First-principles data

Formula  Space group  Method  Result
orthorhombic CuNi$_{3}$  Fmmm, orthorhombic  SevenNet-l3i5 (machine-learned potential)  unit cell volume 176.0 Å³; number of atoms in the cell 16; volume per atom 11.00 Å³
C2H3N  P21/c  r²SCAN+rVV10  volume of the conventional unit cell 230.2 Å³; number of formula units Z 4
ordered Hf$_{0.5}$Zr$_{0.5}$O$_{2}$  P2$_{1}$, monoclinic  DFT (LDA)  unit cell volume (12 atoms) 134.5 Å³
orthorhombic AgAl  Pmma, orthorhombic  EAM (force field)  volume of the unit cell 67.92 Å³; number of atoms in the cell 4
tetragonal magnesium dicarbide (MgC$_{2}$)  P4$_{2}$/mnm, tetragonal  r²SCAN+rVV10  cell volume V (Z = 2) 75.84 Å³
monoclinic Ag$_{3}$CuHg$_{2}$Se$_{4}$Si$_{2}$Te$_{4}$  C2, monoclinic  DFT-PBEsol  volume of the conventional unit cell 862.2 Å³; number of atoms in the cell 32
orthorhombic Cr$_{2}$OSe$_{4}$Si  Pmma, orthorhombic  r²SCAN+rVV10  unit-cell volume 351.4 Å³; number of formula units Z 2
monoclinic MgO$_{4}$SrTi  C2/m, monoclinic  DFT (r2SCAN)  unit cell volume 338.0 Å³; number of atoms in the cell 28